DFT results

With PBEsol, we obtain for In2GaAlO6 (space group P-6m2) (+0.75% uniaxial strain along [0001]) a lattice parameter a of 3.286 angstrom, a lattice constant c of 12.07 angstrom, a mass density of 6.212 g/cc, a nearest-neighbor distance averaged over all atoms of 1.968 angstrom, a distance from aluminum to the closest atom in its first coordination shell of 1.884 angstrom and a longest Al bond length in the first coordination shell of 1.897 angstrom.